Compound & Space group & Theory & Result \\
\hline
InCuTeS & #160 & HSE06+SOC & intrinsic charge-carrier density (n_i, 300 K) 2.4e+20 cm⁻³; intrinsic charge-carrier density (n_i, 600 K) 2.8e+20 cm⁻³; intrinsic charge-carrier density (n_i, 900 K) 3.5e+20 cm⁻³ \\
GaScTe2Se & #36 & r2SCAN+rVV10 & volume 29.0 Å³ per atom \\